Computed values

With r2SCAN shifted to the HSE06 gap, we obtain for CuAgSr2F8 [P-1, no. 2] a zero-frequency electronic refractive index of 1.53, an electronic contribution to the dielectric constant of 2.36, a n(589 nm) of 1.55, a double refraction at long wavelengths of 0.121, an optical anisotropy Δn (589 nm) of 0.137 and an Abbe number V_d of 38.

Calculations on YCrO4 [I4122] with r2SCAN+U shifted to the HSE06 gap yield a zero-frequency electronic refractive index of 2.15, an electronic contribution to the dielectric constant of 4.62, a n(589 nm) of 2.52, a double refraction at long wavelengths of 0.166, an optical anisotropy Δn (589 nm) of 0.111 and a threshold energy for direct absorption of 1 per micrometer of 2.30 eV.

With r2SCAN shifted to the HSE06 gap, we obtain for yttrium hafnate pyrochlore a zero-frequency electronic refractive index of 1.99, an electronic contribution to the dielectric constant of 3.94, a n(589 nm) of 2.02, an Abbe number V_d of 46, a threshold energy for direct absorption of 1 per micrometer of 5.71 eV and a calculated E_onset − E_g of 0.91 eV.

With r2SCAN+rVV10 shifted to the HSE06 gap, we obtain for indium(III) telluride [Imm2, no. 44] a zero-frequency electronic refractive index of 3.01, an electronic contribution to the dielectric constant of 9.04, a n(589 nm) of 3.66, a double refraction at long wavelengths of 0.126, an optical anisotropy Δn (589 nm) of 0.575 and a threshold energy for direct absorption of 1 per micrometer of 1.31 eV.

With r2SCAN+U shifted to the HSE06 gap, we obtain for CrMn4F10 [R-3m, no. 166] a zero-frequency electronic refractive index of 1.55, an electronic contribution to the dielectric constant of 2.40, a n(589 nm) of 1.56, a double refraction at long wavelengths of 0.019, an optical anisotropy Δn (589 nm) of 0.020 and an Abbe number V_d of 66.

Calculations on Al2InN3 [Cmc21, no. 36] with r2SCAN shifted to the HSE06 gap yield a zero-frequency electronic refractive index of 2.17, an electronic contribution to the dielectric constant of 4.72, a n(589 nm) of 2.24, a double refraction at long wavelengths of 0.027, an optical anisotropy Δn (589 nm) of 0.034 and an Abbe number V_d of 23.

With r2SCAN shifted to the HSE06 gap, we obtain for Rb2FrSiF7 [P4/mbm, no. 127] a zero-frequency electronic refractive index of 1.47, an electronic contribution to the dielectric constant of 2.15, a n(589 nm) of 1.47, a double refraction at long wavelengths of 0.007, an optical anisotropy Δn (589 nm) of 0.008 and an Abbe number V_d of 100.

With r2SCAN shifted to the HSE06 gap, we obtain for Tl18MgNa14K6 [Pm-3, no. 200] a zero-frequency electronic refractive index of 5.76, an electronic contribution to the dielectric constant of 33.1, a n(589 nm) of 3.26, a threshold energy for direct absorption of 1 per micrometer of 0.45 eV, a calculated E_onset − E_g of 0.22 eV and a threshold energy for direct absorption of 10 per micrometer of 0.67 eV.

With r2SCAN+U+rVV10 shifted to the HSE06 gap, we obtain for CrK3Rb3Br8 [C2/m, no. 12] a zero-frequency electronic refractive index of 1.59, an electronic contribution to the dielectric constant of 2.52, a n(589 nm) of 1.61, a double refraction at long wavelengths of 0.021, an optical anisotropy Δn (589 nm) of 0.023 and an Abbe number V_d of 39.

With r2SCAN+U shifted to the HSE06 gap, we obtain for PbMn3C4O12 [R32, no. 155] a zero-frequency electronic refractive index of 1.79, an electronic contribution to the dielectric constant of 3.22, a n(589 nm) of 1.82, a double refraction at long wavelengths of 0.194, an optical anisotropy Δn (589 nm) of 0.208 and an Abbe number V_d of 40.

With r2SCAN+U shifted to the HSE06 gap, we obtain for InFe2BiO6 [R3, no. 146] a zero-frequency electronic refractive index of 2.38, an electronic contribution to the dielectric constant of 5.68, a n(589 nm) of 2.53, a double refraction at long wavelengths of 0.101, an optical anisotropy Δn (589 nm) of 0.130 and an Abbe number V_d of 11.

Calculations on AlS2H [Cmc21, no. 36] with r2SCAN+rVV10 shifted to the HSE06 gap yield a zero-frequency electronic refractive index of 2.16, an electronic contribution to the dielectric constant of 4.67, a n(589 nm) of 2.23, a double refraction at long wavelengths of 0.117, an optical anisotropy Δn (589 nm) of 0.131 and an Abbe number V_d of 25.

Calculations on SnTiK2O4 [Pmmn, no. 59] with r2SCAN shifted to the HSE06 gap yield a zero-frequency electronic refractive index of 1.93, an electronic contribution to the dielectric constant of 3.73, a n(589 nm) of 2.00, a double refraction at long wavelengths of 0.129, an optical anisotropy Δn (589 nm) of 0.148 and an Abbe number V_d of 19.

Calculations on WPbO4I [C2/m, no. 12] with r2SCAN+rVV10 shifted to the HSE06 gap yield a zero-frequency electronic refractive index of 2.09, an electronic contribution to the dielectric constant of 4.36, a n(589 nm) of 2.21, a double refraction at long wavelengths of 0.321, an optical anisotropy Δn (589 nm) of 0.461 and a threshold energy for direct absorption of 1 per micrometer of 2.31 eV.

Calculations on GaTlRb2Br4 [P2/m, no. 10] with r2SCAN+rVV10 shifted to the HSE06 gap yield a zero-frequency electronic refractive index of 1.89, an electronic contribution to the dielectric constant of 3.57, a n(589 nm) of 1.95, a double refraction at long wavelengths of 0.020, an optical anisotropy Δn (589 nm) of 0.022 and an Abbe number V_d of 20.

With r2SCAN shifted to the HSE06 gap, we obtain for BaCm(CO3)2F [R-3m] a zero-frequency electronic refractive index of 1.73, an electronic contribution to the dielectric constant of 2.99, a n(589 nm) of 1.74, a double refraction at long wavelengths of 0.131, an optical anisotropy Δn (589 nm) of 0.138 and an Abbe number V_d of 69.

Calculations on Li2CaTa2O7 [Pnma] with r2SCAN shifted to the HSE06 gap yield a zero-frequency electronic refractive index of 1.99, an electronic contribution to the dielectric constant of 3.98, a n(589 nm) of 2.04, a double refraction at long wavelengths of 0.046, an optical anisotropy Δn (589 nm) of 0.046 and an Abbe number V_d of 33.

With r2SCAN+rVV10 shifted to the HSE06 gap, we obtain for tetragonal AgTmTe2 a zero-frequency electronic refractive index of 3.08, an electronic contribution to the dielectric constant of 9.50, a n(589 nm) of 3.72, a double refraction at long wavelengths of 0.089, an optical anisotropy Δn (589 nm) of 0.035 and a threshold energy for direct absorption of 1 per micrometer of 1.96 eV.

With r2SCAN+U shifted to the HSE06 gap, we obtain for Fe2CdAsO4 [C2/c, no. 15] a zero-frequency electronic refractive index of 4.05, an electronic contribution to the dielectric constant of 16.4, a double refraction at long wavelengths of 3.409, an optical anisotropy Δn (589 nm) of 2.407, a threshold energy for direct absorption of 1 per micrometer of 0.72 eV and a calculated E_onset − E_g of 0.00 eV.

With r2SCAN+U shifted to the HSE06 gap, we obtain for MnNiMg30O32 [P4/mmm, no. 123] a zero-frequency electronic refractive index of 1.71, an electronic contribution to the dielectric constant of 2.91, a n(589 nm) of 1.72, a double refraction at long wavelengths of 0.019, an optical anisotropy Δn (589 nm) of 0.026 and an Abbe number V_d of 56.

Calculations on BiSbTe3 [P21/m, no. 11] with r2SCAN shifted to the HSE06 gap + SOC yield a zero-frequency electronic refractive index of 5.44, an electronic contribution to the dielectric constant of 29.6, a n(589 nm) of 5.04, a double refraction at long wavelengths of 0.942, an optical anisotropy Δn (589 nm) of 0.489 and a threshold energy for direct absorption of 1 per micrometer of 0.54 eV.

With r2SCAN shifted to the HSE06 gap, we obtain for HfGdF7 [P21, no. 4] a zero-frequency electronic refractive index of 1.46, an electronic contribution to the dielectric constant of 2.12, a n(589 nm) of 1.46, a double refraction at long wavelengths of 0.011, an optical anisotropy Δn (589 nm) of 0.012 and an Abbe number V_d of 110.

With r2SCAN+rVV10 shifted to the HSE06 gap, we obtain for USr2Cs3S6 [C2/m, no. 12] a zero-frequency electronic refractive index of 2.05, an electronic contribution to the dielectric constant of 4.19, a n(589 nm) of 2.13, a double refraction at long wavelengths of 0.022, an optical anisotropy Δn (589 nm) of 0.029 and an Abbe number V_d of 17.

Calculations on IrLiKCl6 [P-31c, no. 163] with r2SCAN+rVV10 shifted to the HSE06 gap yield a zero-frequency electronic refractive index of 2.13, an electronic contribution to the dielectric constant of 4.56, a n(589 nm) of 1.71, a double refraction at long wavelengths of 0.301, an optical anisotropy Δn (589 nm) of 0.375 and a threshold energy for direct absorption of 1 per micrometer of 1.29 eV.

With r2SCAN shifted to the HSE06 gap, we obtain for scandium niobate [Cmmm, no. 65] a zero-frequency electronic refractive index of 2.21, an electronic contribution to the dielectric constant of 4.87, a n(589 nm) of 2.28, a double refraction at long wavelengths of 0.269, an optical anisotropy Δn (589 nm) of 0.305 and an Abbe number V_d of 24.

Calculations on Bi3YSe6 [P21/m, no. 11] with r2SCAN shifted to the HSE06 gap + SOC yield a zero-frequency electronic refractive index of 3.74, an electronic contribution to the dielectric constant of 14.0, a n(589 nm) of 4.35, a double refraction at long wavelengths of 0.176, an optical anisotropy Δn (589 nm) of 0.810 and a threshold energy for direct absorption of 1 per micrometer of 0.99 eV.

Calculations on C7H11O15S2Sc3 [P-1, no. 2] with r2SCAN+rVV10 shifted to the HSE06 gap yield a zero-frequency electronic refractive index of 1.73, an electronic contribution to the dielectric constant of 3.00, a n(589 nm) of 1.76, a double refraction at long wavelengths of 0.164, an optical anisotropy Δn (589 nm) of 0.185 and an Abbe number V_d of 33.

Calculations on Bi2Ni2HfMg [I-42d, no. 122] with r2SCAN shifted to the HSE06 gap + SOC yield a zero-frequency electronic refractive index of 5.07, an electronic contribution to the dielectric constant of 25.7, a n(589 nm) of 4.39, a double refraction at long wavelengths of 0.033, an optical anisotropy Δn (589 nm) of 0.158 and a threshold energy for direct absorption of 1 per micrometer of 0.44 eV.

With r2SCAN+rVV10 shifted to the HSE06 gap, we obtain for C5H8BrCuF2NO2 [P21/m, no. 11] a zero-frequency electronic refractive index of 1.66, an electronic contribution to the dielectric constant of 2.76, a n(589 nm) of 1.69, a double refraction at long wavelengths of 0.284, an optical anisotropy Δn (589 nm) of 0.307 and an Abbe number V_d of 35.

With r2SCAN shifted to the HSE06 gap, we obtain for AcGaTiO5 [C2/c] a zero-frequency electronic refractive index of 2.06, an electronic contribution to the dielectric constant of 4.23, a n(589 nm) of 2.11, a double refraction at long wavelengths of 0.080, an optical anisotropy Δn (589 nm) of 0.093 and an Abbe number V_d of 27.

Calculations on MgCl2·H2O [Pnma, no. 62] with r2SCAN+rVV10 shifted to the HSE06 gap yield a zero-frequency electronic refractive index of 1.63, an electronic contribution to the dielectric constant of 2.67, a n(589 nm) of 1.65, a double refraction at long wavelengths of 0.026, an optical anisotropy Δn (589 nm) of 0.026 and an Abbe number V_d of 56.

With r2SCAN shifted to the HSE06 gap, we obtain for ZnLi10P4S16 [P1, no. 1] a zero-frequency electronic refractive index of 2.08, an electronic contribution to the dielectric constant of 4.32, a n(589 nm) of 2.15, a double refraction at long wavelengths of 0.019, an optical anisotropy Δn (589 nm) of 0.022 and an Abbe number V_d of 22.